* O [C2/c]: rVV10 energy relative to the Cmcm structure 120.1 meV/atom